Calculated properties

crystal  space group  system  theory  remark  result
BaYS<sub>2</sub>F  #123  p-type transport  HSE06+SOC  -  thermopower at 900 K for a doping level of 1e+18 cm⁻³ 645 uV/K; thermopower at 900 K for a doping level of 1e+19 cm⁻³ 448 uV/K; thermopower at 900 K for a doping level of 1e+20 cm⁻³ 261 uV/K; thermopower at 900 K for a doping level of 1e+21 cm⁻³ 133 uV/K
trigonal GeSb<sub>4</sub>Te<sub>7</sub>  -  p-type transport  r2SCAN+SOC  The undoped crystal's own electrons and holes change the coefficient by 10 μV/K or more up to 10¹⁸ per cm³ at 300 K, up to 10¹⁹ at 600 K and up to 10²⁰ at 900 K, and the second set's often at heavier doping and lower temperature too. Those values hang on the gap, and on giving electrons and holes the same relaxation time. r2SCAN usually makes a gap too narrow. HSE06 gives these bands a gap of 0.10 eV  thermopower at 900 K for a doping level of 1e+20 cm⁻³ 185 uV/K; thermopower at 900 K for a doping level of 1e+21 cm⁻³ 64 uV/K
BaCa2MgSi2O8  P-3  holes  r2SCAN+SOC  The holes are so heavy that they may hop rather than move in bands, which the calculation assumes  thermopower at 900 K for a doping level of 1e+18 cm⁻³ 872 uV/K; thermopower at 900 K for a doping level of 1e+19 cm⁻³ 674 uV/K; thermopower at 900 K for a doping level of 1e+20 cm⁻³ 475 uV/K; thermopower at 900 K for a doping level of 1e+21 cm⁻³ 277 uV/K
C<sub>3</sub>H<sub>10</sub>CaCl<sub>2</sub>N<sub>2</sub>O<sub>4</sub>  #2  conduction electrons  HSE06+SOC  The electrons are so heavy that they may hop rather than move in bands, which the calculation assumes  thermopower at 900 K for a doping level of 1e+18 cm⁻³ -797 uV/K; thermopower at 900 K for a doping level of 1e+19 cm⁻³ -599 uV/K; thermopower at 900 K for a doping level of 1e+20 cm⁻³ -400 uV/K; thermopower at 900 K for a doping level of 1e+21 cm⁻³ -202 uV/K
K<sub>2</sub>B<sub>6</sub>H<sub>6</sub>  #225  p-type transport  r2SCAN+SOC  The holes are so heavy that they may hop rather than move in bands, which the calculation assumes  thermopower at 900 K for a doping level of 1e+18 cm⁻³ 885 uV/K; thermopower at 900 K for a doping level of 1e+19 cm⁻³ 687 uV/K; thermopower at 900 K for a doping level of 1e+20 cm⁻³ 488 uV/K; thermopower at 900 K for a doping level of 1e+21 cm⁻³ 289 uV/K
NaLi<sub>2</sub>PO<sub>4</sub>  #62  conduction electrons  HSE06+SOC  -  thermopower at 900 K for a doping level of 1e+18 cm⁻³ -565 uV/K; thermopower at 900 K for a doping level of 1e+19 cm⁻³ -368 uV/K; thermopower at 900 K for a doping level of 1e+20 cm⁻³ -181 uV/K
BaSrZrSnO6  F-43m  holes  r2SCAN+SOC  -  thermopower at 900 K for a doping level of 1e+18 cm⁻³ 840 uV/K; thermopower at 900 K for a doping level of 1e+19 cm⁻³ 641 uV/K; thermopower at 900 K for a doping level of 1e+20 cm⁻³ 443 uV/K; thermopower at 900 K for a doping level of 1e+21 cm⁻³ 245 uV/K
Zn3TeS2  Cc  holes  HSE06+SOC  -  thermopower at 900 K for a doping level of 1e+18 cm⁻³ 670 uV/K; thermopower at 900 K for a doping level of 1e+19 cm⁻³ 473 uV/K; thermopower at 900 K for a doping level of 1e+20 cm⁻³ 281 uV/K; thermopower at 900 K for a doping level of 1e+21 cm⁻³ 117 uV/K
BaSc<sub>2</sub>(SeO<sub>3</sub>)<sub>4</sub>  #2  conduction electrons  r2SCAN+SOC  -  thermopower at 900 K for a doping level of 1e+18 cm⁻³ -799 uV/K; thermopower at 900 K for a doping level of 1e+19 cm⁻³ -600 uV/K; thermopower at 900 K for a doping level of 1e+20 cm⁻³ -402 uV/K; thermopower at 900 K for a doping level of 1e+21 cm⁻³ -205 uV/K
Mg<sub>3</sub>ZnS<sub>4</sub>  #215  conduction electrons  r2SCAN+SOC  -  thermopower at 900 K for a doping level of 1e+18 cm⁻³ -472 uV/K; thermopower at 900 K for a doping level of 1e+19 cm⁻³ -278 uV/K; thermopower at 900 K for a doping level of 1e+20 cm⁻³ -118 uV/K
Te2SO7  Pmn21  holes  HSE06+SOC  -  thermopower at 900 K for a doping level of 1e+18 cm⁻³ 729 uV/K; thermopower at 900 K for a doping level of 1e+19 cm⁻³ 531 uV/K; thermopower at 900 K for a doping level of 1e+20 cm⁻³ 333 uV/K; thermopower at 900 K for a doping level of 1e+21 cm⁻³ 139 uV/K
hexagonal LaBr<sub>3</sub>  #176  conduction electrons  HSE06+SOC  -  thermopower at 900 K for a doping level of 1e+18 cm⁻³ -689 uV/K; thermopower at 900 K for a doping level of 1e+19 cm⁻³ -491 uV/K; thermopower at 900 K for a doping level of 1e+20 cm⁻³ -298 uV/K; thermopower at 900 K for a doping level of 1e+21 cm⁻³ -144 uV/K
Sc<sub>2</sub>In<sub>4</sub>O<sub>9</sub>  #165  p-type transport  HSE06+SOC  -  thermopower at 900 K for a doping level of 1e+18 cm⁻³ 831 uV/K; thermopower at 900 K for a doping level of 1e+19 cm⁻³ 632 uV/K; thermopower at 900 K for a doping level of 1e+20 cm⁻³ 434 uV/K; thermopower at 900 K for a doping level of 1e+21 cm⁻³ 242 uV/K
Ba2Mg2As3  C2/m  holes  r2SCAN+SOC  The undoped crystal's own electrons and holes change the coefficient by 10 μV/K or more up to 10¹⁸ per cm³ at 600 K and up to 10¹⁹ at 900 K, and the second set's often at heavier doping and lower temperature too. Those values hang on the gap, and on giving electrons and holes the same relaxation time. r2SCAN usually makes a gap too narrow  thermopower at 900 K for a doping level of 1e+19 cm⁻³ 261 uV/K; thermopower at 900 K for a doping level of 1e+20 cm⁻³ 224 uV/K
orthorhombic Ag2SO4  Fddd  electrons  HSE06+SOC  -  thermopower at 900 K for a doping level of 1e+18 cm⁻³ -543 uV/K; thermopower at 900 K for a doping level of 1e+19 cm⁻³ -346 uV/K; thermopower at 900 K for a doping level of 1e+20 cm⁻³ -163 uV/K
Rb2CrO4  Pnma  electrons  r2SCAN+SOC  The electrons are so heavy that they may hop rather than move in bands, which the calculation assumes  thermopower at 900 K for a doping level of 1e+18 cm⁻³ -839 uV/K; thermopower at 900 K for a doping level of 1e+19 cm⁻³ -641 uV/K; thermopower at 900 K for a doping level of 1e+20 cm⁻³ -442 uV/K; thermopower at 900 K for a doping level of 1e+21 cm⁻³ -242 uV/K